Simulation summary

monoclinic La3In2Ga2 in No. 12 was studied in HSE12, where its electronic DOS in a window of about ±0.2 eV centered on the Fermi energy equals 0.545 states/eV per atom.
Within DFT (r2SCAN), trigonal barium tetragermanate in No. 150 is found to have a m_h* along c of 1.7 mₑ.